Calculated properties

YAu2Al2 (I4/mmm)
functional: MACE-MPA-0 (machine-learned potential)
cell volume V: 199.7 Å³
number of atoms in the cell: 10